{"formula": "Ce₂Te₇O₁₇Br₂", "sg": "P2/c, monoclinic", "xc": "r2SCAN shifted to the HSE06 gap", "calculated absorption onset energy minus bandgap [eV]": 0.11, "threshold energy for direct absorption of 10 per micrometer [eV]": 2.94, "direct contribution to the absorption coefficient at 589 nm [per μm]": 0.00, "limiting efficiency of a 0.5-micrometre-thick solar cell based on the direct absorption spectrum [%]": 11.6}
{"formula": "cubic YSb(100)/SiO₂(001) [I4̄2d] stack", "xc": "r2SCAN+rVV10 with HSE06 band edges", "remark": "this method failed a lab check: a barrier's change between two metals on one substrate", "Schottky barrier to the conduction band [eV]": 3.08, "Schottky barrier to the valence band [eV]": 4.75}
{"formula": "Sc₄NS₂", "sg": "Cmmm, orthorhombic", "xc": "DFT (r2SCAN)", "S NQCC (absolute value) [MHz]": 0.710, "max. NQR freq. (S) [MHz]": 0.355}
{"formula": "Zr6CN3", "sg": "R3", "xc": "DFT (r2SCAN)", "stiffness matrix element C15 [GPa]": 7.4}
{"formula": "Sr₂Mg₆Ge₃ (strontium magnesium germanide)", "sg": "P6̄2m, hexagonal", "xc": "DFT (r2SCAN)", "Ge 4s electron count per atom (filled states)": 1.8, "centre of gravity of the occupied Ge 4s states with respect to the Fermi energy [eV]": -8.34, "Ge 4p electron count per atom (filled states)": 4.4, "centre of gravity of the occupied Ge 4p states with respect to the Fermi energy [eV]": -2.06}
{"formula": "C₇H₅Br₂NO₂", "sg": "P1̄, triclinic", "case": "under uniaxial strain of +3% in the [001] direction", "xc": "rVV10", "remark": "doubtful", "electron effective mass [m_e]": 6.67}
{"formula": "Ba₂BiO₄ (barium bismuth oxide)", "sg": "P1, triclinic", "case": "positive charge carriers (holes)", "xc": "r2SCAN with spin–orbit coupling", "remark": "The undoped crystal's own electrons and holes change the coefficient by 10 μV/K or more up to 10¹⁹ per cm³ at 300 K, up to 10²⁰ at 600 K and up to 10²⁰ at 900 K, and the second set's often at heavier doping and lower temperature too. Those values, of which some even have their sign reversed, hang on the gap, and on giving electrons and holes the same relaxation time. r2SCAN usually makes a gap too narrow. HSE06 gives these bands a gap of 0.59 eV", "maximum S²σ/τ at 300 K [×10¹⁰ W/(m K² s)]": 8.3, "maximum S²σ/τ at 600 K [×10¹⁰ W/(m K² s)]": 15, "maximum S²σ/τ at 900 K [×10¹⁰ W/(m K² s)]": 18}
{"formula": "Sr₂PbTe₃ (strontium lead telluride)", "sg": "Immm, orthorhombic", "xc": "r2SCAN shifted to the HSE06 gap with spin–orbit coupling", "calculated absorption onset energy minus bandgap [eV]": 0.08, "threshold energy for direct absorption of 10 per micrometer [eV]": 1.88, "limiting efficiency of a 0.5-micrometre-thick solar cell based on the direct absorption spectrum [%]": 24.9}
{"formula": "MgGeTeO₆", "sg": "P312, trigonal", "xc": "evGW0@r2SCAN", "calculated minimum direct energy gap [eV]": 6.186}
{"formula": "BaPdP (barium palladium phosphide)", "sg": "P2₁/c, monoclinic", "xc": "r2SCAN+rVV10", "ΔHf [eV per atom]": -1.10}
{"formula": "Kr", "sg": "R-3m", "xc": "r2SCAN+D3(BJ)", "atomic volume [Å^3/atom]": 44.7}
{"formula": "CrAl4", "sg": "I4/m", "xc": "DFT (r2SCAN)", "real relative permittivity (n² − k²) at 633 nm": -4.6, "dielectric loss factor ε″ at 633 nm wavelength": 35}
{"formula": "SrY2PdO5", "sg": "P4/mbm", "xc": "DFT (r2SCAN)", "Y 4d electron count per atom (filled states)": 1.2, "Y 4d-band center vs. VBM (occupied states) [eV]": -3.21, "Pd 4d electron count per atom (filled states)": 8.5, "Pd 4d-band center vs. VBM (occupied states) [eV]": -2.55, "O 2p electron count per atom (filled states)": 5.0, "O 2p-band center vs. VBM (occupied states) [eV]": -2.78}
{"formula": "Bi2InO4Br", "sg": "P4/mmm", "xc": "DFT (r2SCAN)", "hole effective mass in the ab plane [m_e]": 1.0, "hole effective mass along [001] [m_e]": 0.82}
{"formula": "Ta₅B₃ (tantalum boride)", "sg": "I4/mmm, tetragonal", "xc": "DFT (r2SCAN)", "density [g/cm³]": 13.72, "energy relative to the most stable decomposition products [meV per atom]": 316, "E_coh [eV per atom]": 7.67, "density of states at the Fermi energy [per eV per atom]": 0.38}
{"formula": "Ba₂Bi₂O₅ (barium bismuth oxide)", "sg": "P2₁/c, monoclinic", "xc": "DFT (r2SCAN)", "mean LO phonon frequency ωLO [meV]": 42}